First-principles data

compound  space group  system  method  remark  result
Ti2Co2Ag  Immm  -  PET-OMat-S (machine-learned potential)  without LO-TO splitting  maximum zone-center phonon frequency (no LO-TO splitting) 309 cm-1
Sb2S3  C2/m  -  r²SCAN+rVV10 shifted to the HSE06 gap  -  calculated optical absorption onset relative to E_g 0.06 eV; optical absorption edge at 10 μm⁻¹ (direct transitions only) 2.39 eV; linear absorption coefficient (direct transitions, 589 nm) 4.2 per μm; ideal solar cell efficiency η (thickness L = 0.5 μm, direct absorption) 25.7 %
Ti5S4  I4/m  -  DFT-r2SCAN  -  room-temperature resistivity 130 μΩ cm
Ti4PtNiAl6  Imm2  (001) plane strained biaxially by +0.5%  r²SCAN+rVV10  -  density of states N(E) averaged over approximately E_F ± 0.4 eV 0.659 states/eV per atom; strain energy per atom 0.588 meV/atom; average in-plane stress (tensile positive) 1.151 GPa
YVS3  Pnma  at 600 K  DFT-r2SCAN  -  third- to second-order force ratio F_3/F_2 in percent at classical thermal displacements 24; 100 × τ_4ph⁻¹/τ_total⁻¹ for heat-carrying modes 18; percentage of κ_lat carried by phonon coherences 23
C6H12O6Re2S2  P-1  at 8 GPa  TASK  doubtful  directional harmonic mean hole mass ⟨1/m_h*⟩⁻¹ 3.270 m₀
BaCu2F8  P-1  -  DFT-r2SCAN  -  CBM effective mass 6.10 m₀
Sr5Sn3  I4/mcm  -  DFT-PBEsol  -  compression modulus 28 GPa
HfZrV10  C2/m  (001) plane strained biaxially by +1.6%  r²SCAN+SOC  -  density of states N(E) averaged over approximately E_F ± 0.4 eV 1.554 states/eV per atom
LaPdGaN  P4/nmm  -  DFT-PBEsol  without LO-TO splitting  maximum zone-center phonon frequency (no LO-TO splitting) 576 cm-1
BiTa7O19  P6_322  -  DFT-r2SCAN  -  Fröhlich polaron coupling constant for holes 4.09; E_bind of the hole polaron 337 meV; average LO phonon energy 77 meV
orthorhombic Al2Mo3O12  -  Mn atom occupying a Mo lattice site (MnMo), Wyckoff 8d, x = 0.15, y = 0.1, z = 0.38  DFT-HSE06  -  (0/1+) level relative to the valence band maximum 1.39 eV; (0/1+) level's depth below the conduction band minimum 3.89 eV; (1−/0) level relative to the valence band maximum 2.51 eV; (1−/0) level's depth below the conduction band minimum 2.78 eV; (2−/1−) level relative to the valence band maximum 4.92 eV; (2−/1−) level's depth below the conduction band minimum 0.36 eV
Na3AuH4  Pmn2_1  -  DFT-r2SCAN  -  calculated lowest direct bandgap 2.28 eV; calculated band gap with SOC 2.20 eV
TbSb  Fm-3m  positive charge carriers (holes)  DFT-HSE06  -  thermoelectric power at 600 K and a carrier density of 1e+18 cm⁻³ -8 μV K⁻¹; thermoelectric power at 600 K and a carrier density of 1e+19 cm⁻³ -8 μV K⁻¹; thermoelectric power at 600 K and a carrier density of 1e+20 cm⁻³ -7 μV K⁻¹; thermoelectric power at 600 K and a carrier density of 1e+21 cm⁻³ 8 μV K⁻¹
Nb2Pt  P4/nmm  -  HSEsol  -  compression modulus 228 GPa
Sr2N2Cl  C2/c  (010) surface, 6.1 Å film  DFT (LDA)  -  density of states N(E) averaged over approximately E_F ± 0.2 eV 0.441 states/eV per atom